monoclinic SrMgP2O7 in P2_1/c was studied in DFT (r2SCAN), where its single-crystal elastic constant C11 equals 126 GPa, its single-crystal elastic constant C12 equals 45.1 GPa, its single-crystal elastic constant C13 equals 42.2 GPa, its single-crystal elastic constant C22 equals 148 GPa, its single-crystal elastic constant C23 equals 37.8 GPa and its single-crystal elastic constant C33 equals 102 GPa. Within DFT (r2SCAN), tetragonal TiMo2In in I4/mmm is found to have a heat of formation of -0.13 eV atom⁻¹. Rb2Be(SO4)2·2H2O in P21/c was studied in DFT (r2SCAN), where its effective mass of electrons equals 0.56 m_e. Within PBEsol+SOC, rhombohedral SnP3 in R-3m is found to have a SC transition temperature (mu star = 0.10) of 1.3 K and a SC transition temperature (mu star = 0.16) of 0.26 K. Within DFT-PBEsol, CuSi in Immm (at 2.5 GPa) is found to have an electronic density of states near the Fermi level (within about 0.2 eV) of 0.255 states/eV per atom and an average electron speed at the Fermi level of 8.370 10⁵ m/s. NiCo3Cr8S16 in R3m was studied in r2SCAN shifted to the HSE06 gap, where its zero-frequency electronic refractive index equals 2.98, its ε∞ equals 8.87, its refractive index at a wavelength of 589 nm equals 3.70, its Δn(λ → ∞) equals 0.020, its birefringence Δn at 589 nm equals 0.106 and its E_onset (direct absorption, α = 1/μm) equals 1.92 eV. Within DFT (r2SCAN), tetragonal ScMg5 in P4/mmm is found to have a calculated band gap Eg of 0.00 eV. Within r2SCAN+rVV10, hexagonal Ti4InO2S in P-6m2 is found to have a heat of formation of -1.76 eV atom⁻¹. monoclinic Ba2Sn2Ge in C2/m was studied in DFT (r2SCAN), where its modulus of rigidity (G) equals 11.3 GPa, its Young's modulus (Y) equals 30.2 GPa, its Poisson's ratio ν equals 0.33, its density equals 5.66 g cm⁻³ and its modulus of hydrostatic compression equals 29.3 GPa. Within DFT (r2SCAN), LaRhCuGaSn in P4/nmm is found to have a hyperbolic window width of 0.00 eV and an interband ε2 averaged over 800–2500 nm of 33. monoclinic ZrVO4F in C2/m was studied in DFT (r2SCAN), where its single-crystal elastic constant C11 equals 216 GPa, its single-crystal elastic constant C12 equals 67.8 GPa, its single-crystal elastic constant C13 equals 117 GPa, its single-crystal elastic constant C22 equals 252 GPa, its single-crystal elastic constant C23 equals 63.2 GPa and its single-crystal elastic constant C33 equals 224 GPa. Within DFT (r2SCAN), monoclinic La2Si2O7 in C2/m is found to have a density of 4.58 g cm⁻³, a formation energy with respect to competing phases of 62 meV atom⁻¹ and an E_coh per atom of 6.80 eV atom⁻¹. Measurements on La2Si2O7 (monoclinic, P21/c) find a density of 4.85 g/cm³.